| formula | space group | theory | volume of the unit cell (hexagonal axes, Z = 3) [Å³] |
|---|---|---|---|
| CdInPSe | R3m, #160 | rMS-RPBEl | 334.2 |